ZrSi2-type hafnium disilicide
functional: the Boltzmann equation for a metal (r2SCAN, scaled by Ziman's formula, with PBEsol's spin-orbit correction)
Ziman resistivity ρ_e-ph at T = 77 K: 1.93 μΩ·cm